Compound & Symmetry & Functional & Bulk modulus [GPa] \\
\hline
orthorhombic molybdenum difluoride dioxide & Cmcm, orthorhombic & r2SCAN+rVV10 & 41 \\
Zn2GaMg & C2/m & MACE-MPA-0 (machine-learned potential) & 53 \\